Calculated properties

At the DFT (r2SCAN) level, Sc5MgPt4 [P4/mmm] shows a unscreened plasma energy of free electrons of 5.24 eV, a least unscreened plasma energy over polarisations of 3.21 eV, a lowest plasmon of 12.21 eV, a plasmonic quality −ε1/ε2 at 633 nm of 0.57, a sunlight absorbed by an opaque piece of 38 % and a daylight through a 10 nm film of 45 %.

According to DFT (r2SCAN), tetragonal AgNiLaP₂ [P4/nmm] has a unscreened plasma energy of free electrons of 2.92 eV, a least unscreened plasma energy over polarisations of 2.73 eV, a lowest plasmon of 15.64 eV, a sunlight absorbed by an opaque piece of 53 %, a daylight through a 10 nm film of 29 % and a width of hyperbolic range of 0.00 eV.